DFT results

r2SCAN meta-GGA predicts that Ni3Rh in P63/mmc has a bulk modulus of 228 GPa. GGA-PBEsol gives Cu2ZnPbSe4 in I-4 (at 6 GPa) a lowest optical phonon at the zone centre (negative if imaginary) of 43.61 cm⁻¹. r2SCAN meta-GGA predicts that the 99Ru Mössbauer resonance in NiRuSnZn in F-43m, no. 216 has an isomer shift against Ru metal (Ru) of -0.64 mm/s and a quadrupole coupling (Ru) of 0.00 mm/s. r2SCAN with HSE06 band edges gives a B atom occupying a C lattice site in 21R-silicon carbide (3a site at (0, 0, 0.04)) an emission width at 300 K (electron capture at charge 0) of 0.42 eV. HSE06 hybrid DFT gives TaSi2 in Cmcm (on the lattice of HfSi2) a lowest optical phonon at the zone centre (negative if imaginary) of 43.10 cm⁻¹. r2SCAN+D3(BJ) gives a free-standing 2D crystal of AtLaO in P4/nmm, no. 129 (2-layer) a surface electron affinity of 2.72 eV. r2SCAN+SOC predicts that C7H7Cl5Ru in P-1, no. 2 has a valence spin splitting of 0.00 meV, a valence spin splitting coefficient α of 0.00 eV Å, a conduction spin splitting of 0.00 meV and a conduction spin splitting coefficient α of 0.00 eV Å. r2SCAN+rVV10 predicts that melt-quenched amorphous Si64C36 (at.%, ρ = 2.618 g/cm³) (remark: a learned potential made the glass) has a pressure of -5.2 GPa. r2SCAN meta-GGA gives As2Ga2In5Sb5 in R3m, no. 160 a volume of 31.5 Å³/atom. r2SCAN with HSE06 band edges gives a Cl atom occupying an O lattice site in tetragonal PTO (Wyck. 1b, frac. coords. 0.5 0.5 0.84) (remark: further charges may be stable) an emission width at 300 K (hole capture at charge 0) of 0.59 eV. r2SCAN meta-GGA gives LaO12Y7 in I212121, no. 24 (remark: signs depend on the cell's orientation) an ions' part of the Pockels coefficient (r52) of -0.21 pm/V, an ions' part of the Pockels coefficient (r63) of -0.14 pm/V and an ions' part of the Pockels coefficient (r41) of -0.08 pm/V. r2SCAN meta-GGA predicts that AgAl2Li in P4/mmm, no. 123 (using the PdAgAl2 cell parameters) has a density of states within about 0.2 eV of the Fermi level of 0.267 states/eV per atom, a mean Fermi velocity of 9.418 10⁵ m/s, a Drude plasma energy (mean over directions) of 6.892 eV, a Drude plasma energy (in the basal plane) of 6.619 eV, a Drude plasma energy (along c) of 7.409 eV and a resistivity times mean free path, ρλ (mean over directions) of 10.92 10⁻¹⁶ Ω m².